DFT results

| Formula | Space group | Method | Result |
|---|---|---|---|
| tetragonal magnesium indium selenide | I-42d, tetragonal | PBE+D3(BJ) | conventional cell volume 726.9 Å³; number of formula units Z 4 |
| Ba3ZnSe4 | R-3c | SevenNet-0+D3(BJ) (machine-learned potential) | cell volume (hexagonal axes, Z = 6) 1540 Å³ |
| CsFeUO5 | P-3m1 | GGA-PBEsol | cell volume (Z = 2) 285.9 Å³ |
| Pt | Fm-3m | r²SCAN | conventional cell volume (4 atoms) 61.31 Å³ |
| Mg4Zn4S7Se | P3m1 | HSE | unit cell volume 347.4 Å³; number of formula units Z 1 |
| hexagonal Sc3Os3Ge2B | P-62m, hexagonal | r²SCAN | cell volume 133.3 Å³; number of atoms in the cell 9 |
| trigonal VReP2 | P-3m1, trigonal | SevenNet-l3i5 (machine-learned potential) | unit cell volume (4 atoms) 53.45 Å³; volume per atom 13.36 Å³ |
| scheelite-type NaO4I | - | GGA-PBEsol | unit cell volume (Z = 4) 334.3 Å³ |
| monoclinic BaCu2Ga | C2/m, monoclinic | GGA-PBEsol | unit cell volume 173.9 Å³; number of formula units Z 2 |
| orthorhombic InSn4 | Ccce, orthorhombic | PET-MAD-S 1.6 (machine-learned potential) | unit cell volume 571.1 Å³; number of formula units Z 4; volume per atom 28.56 Å³ |
| tetragonal GdPt2Ge2 | P4/nmm, tetragonal | r²SCAN | cell volume V (10 atoms) 186.0 Å³ |
| monoclinic SnMo2S8 | C2/m, monoclinic | r2SCAN+rVV10 | volume of the conventional unit cell (22 atoms) 474.9 Å³ |
| orthorhombic W3Ge4Si2 | C222, orthorhombic | AM05 | cell volume 257.1 Å³; number of formula units Z 2 |
| scheelite-type calcium molybdate | I41/a, tetragonal | PET-OMat-S (machine-learned potential) | unit cell volume 322.6 Å³; number of formula units Z 4 |
| orthorhombic Ta6Mo3W2Co | Immm, orthorhombic | HSE12 | unit cell volume 389.4 Å³; number of atoms in the cell 24 |
| cubic aluminum niobate | F-43m, cubic | MACE-MPA-0 (machine-learned potential) | unit cell volume 585.5 Å³; number of atoms in the cell 24 |
| BeSe | Fm-3m | SCAN | cell volume (Z = 4) 118.6 Å³ |
| orthorhombic Ga2AsBr | Pmn21, orthorhombic | DFT-LDA | unit cell volume 216.1 Å³; number of formula units Z 2 |
| cubic V6IrSb | Pm-3, cubic | r²SCAN | conventional cell volume 113.3 Å³; number of formula units Z 1 |
| monoclinic PbAuAsO4 | P2/c, monoclinic | r²SCAN | volume of the conventional unit cell 241.2 Å³; number of formula units Z 2 |
| monoclinic Mg2ZnO3 | P21/m, monoclinic | MACE-MPA-0 (machine-learned potential) | unit cell volume (Z = 2) 117.7 Å³ |
| hexagonal U3Pt2AuGa3 | P-62m, hexagonal | r²SCAN | unit-cell volume (9 atoms) 182.5 Å³ |
| Cu4SnTe4 | I-42m | BEEF-vdW | cell volume V 473.2 Å³; number of atoms in the cell 18; volume per atom 26.29 Å³ |
| rhombohedral sodium lanthanum sulfide | R-3m, rhombohedral | HSEsol | cell volume V (hexagonal axes, 12 atoms) 298.6 Å³ |